formula & space group & functional & E_form [eV atom⁻¹] \\
\hline
monoclinic Sr₄Bi₂O & #11 & r2SCAN+rVV10 & -1.7 \\
monoclinic Sr₂In₃Ge₂ & #12 & r2SCAN & -0.4 \\
Ca4Ti2Ta3N9 & P2/m & PBEsol & -1.5 \\
Ca2TiMoO6 & P21/c & r2SCAN+U & -3.0 \\